Simulation summary

Calculations on monoclinic C₁₄H₁₁O₄Rb (#15) with r2SCAN+rVV10 yield an electron mass within layers of 2.8 m_e, an electron density of states mass of 2.7 m_e, an effective density of conduction states at 300 K of 1.1e+20 per cm³, a distance to the next conduction band of 0.02 eV, a hole mass of 2.6 m_e and a hole mass within layers of 1.8 m_e.
With r2SCAN+rVV10, we obtain for monoclinic Cl2 S2 Sn3 (#12) an electron mass within layers of 0.29 m_e, an electron density of states mass of 0.29 m_e, an effective density of conduction states at 300 K of 4e+18 per cm³, a distance to the next conduction band of 1.18 eV, a hole mass of 0.41 m_e and a hole mass within layers of 0.31 m_e.